Simulation summary

[PBEsol+DMFT] monoclinic ordered VSe₀.₂₅S₀.₇₅ (Pm): electronic heat capacity coefficient γ = 7.154 mJ/(mol K²)
[PBEsol+DMFT] TaNbAs2 (Imm2), -2.4% biaxial strain in the (001) plane: electronic heat capacity coefficient γ = 1.044 mJ/(mol K²)